CaAl2HfO6 (Imm2), at 3 GPa
functional: HSE06@PBE
calculated bandgap: 6.05 eV